Within PBEsol+DMFT, monoclinic NbSe2 (C2/m) is found to have a γel of 4.743 mJ/(mol K²). Experiment gives NbSe2 (P63/mmc) a Sommerfeld coefficient of 20.49 mJ/(mol K²).